Simulation summary

amorphous InGeTe (atomic ratio In:Ge:Te = 20:50:30) was studied in r²SCAN+rVV10 (remark: a learned potential made the glass; this method failed its lab check; its conductivities tend to be low), where its κ$_{AF}$(100 K) equals 0.182 W/m·K, its κ$_{AF}$(150 K) equals 0.194 W/m·K, its κ$_{AF}$(200 K) equals 0.198 W/m·K, its κ$_{AF}$(250 K) equals 0.201 W/m·K, its κ$_{AF}$(400 K) equals 0.203 W/m·K and its κ$_{AF}$(500 K) equals 0.204 W/m·K.
Within r²SCAN+U, F$_{6}$MoNaRb (space group No. 163) is found to have a Bader partial charge averaged over Rb sites of 0.94 e, a Bader partial charge averaged over Na sites of 0.91 e, a Bader partial charge averaged over Mo sites of 2.62 e and a Bader partial charge averaged over F sites of -0.74 e.
Sr vacancy in Sr2ScSbO6 (space group P21/c) was studied in r²SCAN with HSE06 band edges, where its no-phonon line energy for electron trapping by the defect in charge state -1 equals 4.48 eV, its reorganization energy for electron capture by the q = -1 defect equals 1.15 eV, its mean phonon energy E$_{ph}$ for capture of an electron by the -1 charge state equals 56 meV, its lower-bound estimate of the Huang–Rhys parameter S for electron trapping in charge state -1 equals 20.6, its classical electron capture barrier ΔE$_{b}$ (initial charge -1) equals 2.41 eV and its E$_{em}$ (radiative e⁻ capture, initial charge -1) equals 3.33 eV.
AlMgScSe$_{4}$ (space group No. 74) was studied in r2SCAN, where its calculated density equals 4.20 g/cm³, its E$_{hull}$ (compound itself excluded from the hull) equals 43 meV/atom and its cohesion energy equals 4.24 eV/atom.
Bi$_{2}$MgO$_{4}$ (space group No. 12) was studied in r²SCAN with HSE06 band edges, where its p-type pinning energy E$_{pin}$(p) − E$_{VBM}$ equals 1.11 eV and its n-type doping limit (E$_{CBM}$ − E$_{F}$) equals 0.54 eV.
Within r2SCAN, Y2TiMoO8 (space group I-4) is found to have a largest linear electro-optic coefficient of 4.36 pm/V, a maximum n³r of 42.9 pm/V and a highest n³r normalized by the relative permittivity in the field direction of 2.55 pm/V.
Ir$_{6}$RuV (space group No. 123) was studied in r2SCAN, where its volume-normalised absorption cross-section of a small spherical particle in water over 400–700 nm equals 6.7 μm²/μm³ and its volume-normalised absorption cross-section of a small spherical particle in water over 700–1350 nm equals 2.5 μm²/μm³.
Within r²SCAN+rVV10, rhombohedral RbLaO$_{2}$ (10-14) on cubic AgCl (100) is found to have a W$_{sep}$ of 0.861 J/m², a shortest interatomic distance across the interface of 2.24 angstrom and an interface dipole potential step ΔV of -2.24 eV.
GeSiO4 (space group P3121) was studied in DD-RSH-CAM with spin-orbit coupling, where its computed excess of the smallest direct bandgap over the fundamental bandgap at the DD-RSH-CAM level equals 0.12 eV.
Within HSE06, K2Cu(SeO4)2 (space group P-1) is found to have a computed minimum direct band gap of 4.63 eV.
Within r2SCAN, Cu$_{2}$LaY (space group No. 38) is found to have a volume-normalised absorption cross-section of a small spherical particle in water over 400–700 nm of 26 μm²/μm³ and a volume-normalised absorption cross-section of a small spherical particle in water over 700–1350 nm of 5.3 μm²/μm³.
Na$_{3}$PuS$_{6}$U$_{2}$ (space group No. 12) was studied in r2SCAN, where its mean Bader atomic volume of sodium equals 9.5 Å3, its mean Bader atomic volume of uranium equals 21.0 Å3, its mean Bader atomic volume of plutonium equals 21.0 Å3 and its mean Bader atomic volume of sulfur equals 32.5 Å3.
Sn-119 Moessbauer spectrometry of IrSnZr (space group No. 190) was studied in r2SCAN, where its isomeric shift of Sn referred to CaSnO$_{3}$ or SnO$_{2}$ equals 1.45 mm/s, its quadrupolar splitting for Sn equals 0.48 mm/s, its principal component of the electric field gradient at the tin site equals 4.97 ×10²¹ V/m² and its η$_{Q}$(Sn) equals 0.99.
YS2 (space group P21/c) was studied in r2SCAN, where its ΔE$_{hull}$ equals 17 meV/atom, its cohesion energy equals 5.33 eV/atom and its calculated density equals 4.19 g/cm³. Measurements on YS2 (phase not stated) find a density of 4.35 g/cm³ (x-ray).
Within r²SCAN+rVV10, Cl$_{4}$CsOV (space group No. 5) is found to have an energy offset between the first and second valence bands of 0.35 eV.
A vacant selenium site in AsBaSe$_{3}$ (space group No. 14) (site 4e at 0.36 0.5 0.27, in the growth that favours it most) was studied in r²SCAN+rVV10 with HSE06 band edges (remark: further charges may be stable), where its formation energy with the Fermi level at midgap equals 0.62 eV.
Within r2SCAN, Ac$_{2}$Li$_{6}$O$_{7}$ (space group No. 2) is found to have an energy offset between the first and second valence bands of 0.14 eV.
Ba$_{4}$LiNb$_{2}$O$_{12}$Ta (space group No. 139) was studied in MACE-MPA-0 (machine-learned potential), where its cell volume per atom equals 14.5 Å³ per atom.
A random substitutional alloy of ZnGe$_{0.75}$Sn$_{0.25}$P$_{2}$ (space group No. 122) was studied in r2SCAN, where its energy of mixing equals 7.2 meV/atom, its regular-solution interaction parameter equals 0.153 eV per shared site, its calculated density equals 4.27 g/cm³ and its (V − V$_{Vegard}$)/V$_{Vegard}$ equals 0.1 %.
Conduction electrons in ordered CuIn$_{0.75}$Al$_{0.25}$Se$_{2}$ (space group No. 1) was studied in r²SCAN + SOC (remark: The undoped crystal's own electrons and holes change the coefficient by 10 μV/K or more up to 10¹⁸ per cm³ at 600 K and up to 10¹⁹ at 900 K, and the second set's often at heavier doping and lower temperature too. Those values hang on the gap, and on giving electrons and holes the same relaxation time. r2SCAN usually makes a gap too narrow. HSE06 gives these bands a gap of 1.01 eV), where its absolute Seebeck coefficient S(T = 900 K) at doping level N = 1e+18 cm⁻³ equals -149 μV/K and its absolute Seebeck coefficient S(T = 900 K) at doping level N = 1e+19 cm⁻³ equals -142 μV/K.
A sheet of Hf2ZrTaSe8 (space group Pm) (2 layers) was studied in rev-vdW-DF2, where its density of electronic states g(E) within roughly 0.2 eV on either side of the Fermi level equals 0.311 states/eV per atom.
Within LDA, CaSSe (space group No. 63) is found to have a lowest optical phonon frequency at Γ (imaginary shown as negative) of -67.38 1/cm.
Within PBEsol, Br$_{6}$SbTl (space group No. 12) is found to have a G$_{VRH}$ of 3.28 GPa, an E$_{Hill}$ of 8.43 GPa, a ν (Hill average) of 0.284, a v$_{L}$ (polycrystal) of 1.546 km/s and an aggregate shear-wave velocity V$_{S}$ of 0.850 km/s.
AlFeLi$_{2}$O$_{4}$ (space group No. 20) was studied in r²SCAN+U, where its heat of formation equals -2.45 eV/atom.
Within r2SCAN, MnO$_{8}$Pd$_{2}$Zn$_{2}$ (space group No. 12) is found to have an elastic stiffness C44 of 84.2 GPa, an elastic stiffness C55 of 51.0 GPa, an elastic stiffness C66 of 5.6 GPa, an elastic stiffness C15 of 25.1 GPa, an elastic stiffness C25 of -10.1 GPa and an elastic stiffness C35 of -13.0 GPa.
Within r2SCAN, ordered ZnTe$_{0.5}$S$_{0.5}$ (space group No. 8) is found to have a per-atom electron population of the occupied Zn(3d) states of 10, a mean energy of the filled zinc 3d states measured from the valence band edge of -6.94 eV, a per-atom electron population of the occupied Te(5s) states of 1.9, a mean energy of the filled tellurium 5s states measured from the valence band edge of -11.15 eV, a per-atom electron population of the occupied Te(5p) states of 5.1 and a mean energy of the filled tellurium 5p states measured from the valence band edge of -2.37 eV.
CaNi$_{2}$O$_{4}$ (space group No. 13) (at 300 K) was studied in r²SCAN+U, where its lattice contribution to the thermal conductivity equals 7.3 W/m·K, its lattice thermal conductivity without isotope scattering equals 7.3 W/m·K, its lattice contribution to the thermal conductivity with 100 nm grains equals 5.1 W/m·K, its lattice thermal diffusivity α$_{L}$ equals 2.6 mm²/s, its heat capacity at constant volume (C$_{v}$) equals 2.81 MJ/(m³ K) and its anharmonic phonon linewidth as a percentage of phonon frequency (weighted by heat capacity) equals 2.0.
Al$_{2}$BaMg$_{2}$N$_{4}$ (space group No. 8) was studied in r2SCAN (remark: signs depend on the cell's orientation), where its EO coefficient r62 equals -2.36 pm/V, its EO coefficient r21 equals -1.91 pm/V, its EO coefficient r33 equals 1.53 pm/V, its EO coefficient r31 equals 0.88 pm/V, its EO coefficient r53 equals 0.71 pm/V and its EO coefficient r11 equals 0.71 pm/V.
Within r2SCAN, ZrFeNiSi2 (space group I-4m2) is found to have an unscreened intraband plasma energy of 3.64 eV, an energy of the lowest-lying plasmon of 18.97 eV, an absorptance averaged over the solar spectrum in the opaque limit of 46 %, a visible transmittance T$_{vis}$ at a film thickness of 10 nm of 30 % and a mean imaginary part of the interband dielectric function from 800 to 2500 nm of 32.
Within r²SCAN+U, Eu$_{2}$F$_{8}$U (space group No. 139) is found to have a CIE L* of 30, an a* value of -2, a CIELAB yellow-blue coordinate b* of 1 and a C* value in CIELAB color space of 2.
La$_{2}$NbO$_{6}$Rb (space group No. 12) was studied in r2SCAN, where its density of states effective mass for electrons equals 4.4 m0, its electron effective density of states (Nc) at 300 K equals 2.3e+20 per cm³, its CB1–CB2 separation equals 0.16 eV, its hole mass equals 7.0 m0, its hole DOS effective mass equals 14 m0 and its effective density of states for holes at T = 300 K equals 1.3e+21 per cm³.
Within r2SCAN, Ca$_{2}$Y$_{2}$Zn$_{3}$ (space group No. 166) is found to have a calcium 3d density of states at the Fermi energy per eV per calcium atom of 0.40, an yttrium 4d density of states at the Fermi energy per eV per yttrium atom of 0.68 and a zinc 3d density of states at the Fermi energy per eV per zinc atom of 0.007.